First-principles data

HSE06 run on AgAmFr2I6 (space group Fm-3m, #225) finished: calculated band-gap energy = 1.18 eV
HSE06 run on As2Ca3InN (space group Immm, #71) finished: calculated band-gap energy = 0.08 eV
HSE06 run on Sm3DyO6 (space group R-3) (remark: 4f levels left out) finished: calculated band-gap energy = 5.48 eV
AM05 run on CdSSe2Te3Zn5 (space group Cm, #8) finished: calculated band-gap energy = 0.78 eV
HSE06 run on Ca2Fe6O11 (space group R-3m, #166) finished: calculated band-gap energy = 4.09 eV
HSE06 run on AgMgZnGaS4 (space group I-4) finished: calculated band-gap energy = 3.05 eV
HSE06 run on HfHo2S5 (space group Pnma, #62) (remark: 4f levels left out) finished: calculated band-gap energy = 2.03 eV
r2SCAN run on Co5Hf4Mg (space group P4/mmm, #123) finished: calculated band-gap energy = 0.00 eV
HSE06 run on (NH4)4P2O7 (space group C2/c) finished: calculated band-gap energy = 6.55 eV
HSE06 run on CrRbSe2 (space group R-3m, #166), spins up-down-up-down finished: calculated band-gap energy = 1.88 eV
HSE06 run on KTlH2I4 (space group I422) finished: calculated band-gap energy = 4.01 eV
HSE06 run on Cs2S3SeY2 (space group P3m1, #156) finished: calculated band-gap energy = 2.74 eV
r2SCAN run on MnMoRh6 (space group P4/mmm, #123) finished: calculated band-gap energy = 0.00 eV
HSE06 run on BaFeLaO4 (space group Pnma, #62) finished: calculated band-gap energy = 3.53 eV
r2SCAN run on Ag2O2Sr (space group I41/amd, #141) finished: calculated band-gap energy = 1.79 eV
r2SCAN run on AuIn2IrLi2Mg2 (space group P-4m2, #115) finished: calculated band-gap energy = 0.00 eV
r2SCAN run on Hf5Sc (space group P-62m, #189) finished: calculated band-gap energy = 0.00 eV
HSE06 run on CoGaNiZr (space group F-43m, #216) finished: calculated band-gap energy = 0.00 eV
TASK run on CuNa5Sb2 (space group R-3m, #166) finished: calculated band-gap energy = 1.47 eV
HSE06 run on PbSe4Yb2 (space group Pnma, #62) finished: calculated band-gap energy = 1.32 eV
DSH run on C20H16Br2 (space group P-1, #2), -0.8% biaxial strain in the (001) plane finished: calculated band-gap energy = 5.58 eV
WC run on Ni4N (space group Pm-3m), +2.4% biaxial strain in the (001) plane finished: calculated band-gap energy = 0.00 eV
HSE06 run on LiPr2FeO6 (space group P21/c) (remark: 4f levels left out) finished: calculated band-gap energy = 2.80 eV
r2SCAN run on B3BeW4 (space group Pmm2, #25) finished: calculated band-gap energy = 0.00 eV